At the r2SCANh level, ZnAl2GeN4 (space group I-42m) shows an electronic permittivity of 4.66, a lowest optical vibration at Γ of 198 cm⁻¹ and a highest vibration at Γ, with the longitudinal shift of 874 cm⁻¹.
According to r²SCAN, Mg2Pt3O8 (space group C2/m) has an electronic permittivity of 5.51, an ionic permittivity of 3.49, a refractive index of 2.35, a birefringence of 0.571, a reflectance below the gap of 0.162 and an electronic polarisability of 21.7 Å³ per formula unit.
At the r²SCAN level, Al₃SmPb₂O₈ (space group Pn-3m) shows an electronic permittivity of 3.64, an ionic permittivity of 10.9, a refractive index of 1.91, a birefringence of 0.000, a reflectance below the gap of 0.098 and an electronic polarisability of 24.0 Å³ per formula unit.
According to HSE, NiNbO4 (space group I41md) has an electronic permittivity of 7.16, a refractive index of 2.68, a birefringence of 0.583, a reflectance below the gap of 0.208 and an electronic polarisability of 10.3 Å³ per formula unit.
At the r2SCAN+U and HSE06 level, V$_{4}$FeMnO$_{12}$ (space group C2) shows an electronic permittivity of 4.20, an ionic permittivity of 4.65, a refractive index of 2.05, a birefringence of 0.036, a reflectance below the gap of 0.118 and an electronic polarisability of 30.7 Å³ per formula unit.
According to r2SCAN0, body-centered tetragonal NbO$_{2}$ (space group I4$_{1}$/a) has an electronic permittivity of 6.29. In experiments on NbO2 (I41/a), the electronic permittivity is 7.2 (low-temperature phase (distorted rutile), in the basal plane, 298 K, IR reflectance oscillator fit).
According to r²SCAN, AcSiSe3 (space group P21/c) has an electronic permittivity of 6.34.
At the HSE06+D3 level, Ca$_{2}$TeBr$_{2}$ (space group R3m) shows an electronic permittivity of 3.96, a lowest optical vibration at Γ of 21 cm⁻¹ and a highest vibration at Γ, with the longitudinal shift of 253 cm⁻¹.
According to HSE, ThB4O8 (space group C2/c) has an electronic permittivity of 3.46, a refractive index of 1.86, a birefringence of 0.036, a reflectance below the gap of 0.090 and an electronic polarisability of 12.1 Å³ per formula unit.
At the HSE level, MnMgF$_{4}$ (space group C2/c) shows an electronic permittivity of 2.15, a refractive index of 1.47, a birefringence of 0.022, a reflectance below the gap of 0.036 and an electronic polarisability of 4.54 Å³ per formula unit. As measured, MnMgF4 (phase not stated) has a refractive index of 1.452 (at 589 nm, greatest principal value).
According to r²SCAN, AuGeP (space group C2) has an electronic permittivity of 19.9, an ionic permittivity of 1.99, a refractive index of 4.46, a birefringence of 1.200, a reflectance below the gap of 0.402 and an electronic polarisability of 12.4 Å³ per formula unit.
According to HSE, Bi$_{2}$SiO$_{5}$ (space group C2/c) has an electronic permittivity of 4.37, a refractive index of 2.09, a birefringence of 0.092, a reflectance below the gap of 0.125 and an electronic polarisability of 14.9 Å³ per formula unit.
At the HSE level, CaLiN (space group Pnma) shows an electronic permittivity of 4.95, a refractive index of 2.23, a birefringence of 0.078, a reflectance below the gap of 0.144 and an electronic polarisability of 5.75 Å³ per formula unit.
At the r²SCAN level, MgGa2O4 (space group P4122) shows an electronic permittivity of 3.56, an ionic permittivity of 6.00, a refractive index of 1.89, a birefringence of 0.001, a reflectance below the gap of 0.094 and an electronic polarisability of 7.77 Å³ per formula unit. Experimentally, MgGa2O4 (spinel, Fd-3m) has a refractive index of 2 (single crystal, at 300 nm, ellipsometry).
At the PBEsol+U level, FeHfF6 (space group Immm) shows an electronic permittivity of 2.19, an ionic permittivity of 3.90, a refractive index of 1.48, a birefringence of 0.008, a reflectance below the gap of 0.038 and an electronic polarisability of 9.12 Å³ per formula unit.
According to HSE, monoclinic ZrLi$_{2}$O$_{3}$ has an electronic permittivity of 3.70, a refractive index of 1.92, a birefringence of 0.127, a reflectance below the gap of 0.100 and an electronic polarisability of 6.87 Å³ per formula unit.
According to r2SCAN and HSE06, HfCu$_{3}$Cs$_{2}$F$_{12}$ (space group R-3m) has an electronic permittivity of 2.19, an ionic permittivity of 8.64, a refractive index of 1.48, a birefringence of 0.048, a reflectance below the gap of 0.037 and an electronic polarisability of 20.4 Å³ per formula unit.
According to r2SCAN and HSE06, Nd3MnAlS7 (space group P63) has an electronic permittivity of 6.28, an ionic permittivity of 10.1, a refractive index of 2.51, a birefringence of 0.015, a reflectance below the gap of 0.185 and an electronic polarisability of 40.6 Å³ per formula unit.
According to HSE, LiUN2 (space group I41/amd) has an electronic permittivity of 7.62, a refractive index of 2.76, a birefringence of 0.029, a reflectance below the gap of 0.219 and an electronic polarisability of 8.78 Å³ per formula unit.
At the HSE level, CaCu2O3 (space group Cmmm) shows an electronic permittivity of 4.76, a refractive index of 2.18, a birefringence of 0.581, a reflectance below the gap of 0.138 and an electronic polarisability of 9.44 Å³ per formula unit.
According to HSE, FeTeO$_{3}$F (space group P2$_{1}$/c) has an electronic permittivity of 4.17, a refractive index of 2.04, a birefringence of 0.181, a reflectance below the gap of 0.117 and an electronic polarisability of 9.90 Å³ per formula unit.
According to HSE, ZrAg$_{2}$BaF$_{8}$ (space group P2/m) has an electronic permittivity of 2.40, a refractive index of 1.55, a birefringence of 0.031, a reflectance below the gap of 0.047 and an electronic polarisability of 14.8 Å³ per formula unit.
According to HSE, W$_{3}$Y$_{2}$Ba$_{6}$O$_{18}$ (space group R-3m) has an electronic permittivity of 4.13, a refractive index of 2.03, a birefringence of 0.048, a reflectance below the gap of 0.116 and an electronic polarisability of 52.4 Å³ per formula unit.
At the HSE level, Ti$_{2}$Lu$_{2}$O$_{7}$ (space group P2$_{1}$) shows an electronic permittivity of 4.63, a refractive index of 2.15, a birefringence of 0.077, a reflectance below the gap of 0.133 and an electronic polarisability of 16.3 Å³ per formula unit.